With strained cells' stresses (r2SCAN+rVV10), we obtain for PbTl2S2 in R-3m (temperature: 900, bands: hse06, carriers: holes, doping: 19) a longitudinal modulus, as AMSET was given it of 52 GPa.
With strained cells' stresses (r2SCAN), we obtain for TiCu4Se4 in P-43m (temperature: 300, bands: hse06, carriers: electrons, doping: 19) a longitudinal modulus, as AMSET was given it of 114 GPa.
Calculations on SrTiN2 in P4/nmm with strained cells' stresses (r2SCAN) yield a longitudinal modulus, as AMSET was given it of 206 GPa.
With strained cells' stresses (r2SCAN+rVV10), we obtain for MgAg2GeS4 in I-4 a longitudinal modulus, as AMSET was given it of 83 GPa.
Calculations on Zn2CdSb3 in P2_1/c (temperature: 600, bands: hse06, carriers: holes, doping: 19) with strained cells' stresses (r2SCAN) yield a longitudinal modulus, as AMSET was given it of 84 GPa.
Calculations on Sn4CaTe5 in R-3m (temperature: 900, bands: hse06, carriers: electrons, doping: 19) with strained cells' stresses (r2SCAN+rVV10) yield a longitudinal modulus, as AMSET was given it of 85 GPa.
Calculations on Al2HgGeSb4 in I-42m (temperature: 600, bands: hse06, carriers: electrons, doping: 19) with strained cells' stresses (r2SCAN) yield a longitudinal modulus, as AMSET was given it of 90 GPa.
With strained cells' stresses (r2SCAN+rVV10), we obtain for SnRhS in P2_1/c a longitudinal modulus, as AMSET was given it of 231 GPa.
Calculations on Ba2SiAs4 in I-42d (temperature: 300, bands: hse06, carriers: electrons, doping: 19) with strained cells' stresses (r2SCAN) yield a longitudinal modulus, as AMSET was given it of 79 GPa.